First-principles data

We ran r2SCAN on KNO2 [Imm2] and found that its cell volume is 151.8 Å³ and its number of atoms in the cell is 8. We ran PBEsol+U+D3(BJ)-ATM on LuScCu$_2$O$_2$Te$_2$ [P4mm, no. 99] and found that its cell volume (8 atoms) is 131.2 Å³ and its volume per atom is 16.40 Å³. When Ag$_2$PbSnS$_2$Se$_2$ [C2, no. 5] is calculated with PET-MAD-S 1.6 (machine-learned potential), the cell volume (16 atoms) is 417.0 Å³. We ran PET-OMAD-S (machine-learned potential) on Zr$_2$NbCN$_2$ [P3m1, no. 156] and found that its cell volume (Z = 1) is 69.52 Å³ and its volume per atom is 11.59 Å³. When TaC$_2$O$_6$ [Imma, no. 74] is calculated with r2SCAN+rVV10, the cell volume (72 atoms) is 928.1 Å³. When Ga$_4$Pb [I4/m, no. 87] is calculated with optB88-vdW, the cell volume is 228.9 Å³ and the number of atoms in the cell is 10. When TaRh$_2$Ni [P4/mmm, no. 123] is calculated with HSE06, the cell volume is 54.26 Å³ and the number of atoms in the cell is 4. We ran r2SCAN on YRhAuCu [Pmmm] and found that its cell volume (4 atoms) is 67.58 Å³.